First-principles data

formula, symmetry, functional, remark, result
C1 O1 Zn4, "Pm, No. 6", DFT (r2SCAN), -, conventional cell volume 936.7 Å³; number of formula units Z 12
Ge1 V5, "P-62m, No. 189", DFT (PBEsol), -, conventional cell volume 79.65 Å³; number of formula units Z 1
P2 Se5, "Fdd2, No. 43", DFT (r2SCAN), -, conventional cell volume 1701 Å³; number of formula units Z 8
As8 Co1 Fe1 Mn2, "C2/m, No. 12", DFT (r2SCAN), doubtful: it relaxed to a cell whose proportions differ from the given one's by over 8%, conventional cell volume 399.2 Å³; number of formula units Z 2; volume per atom 16.63 Å³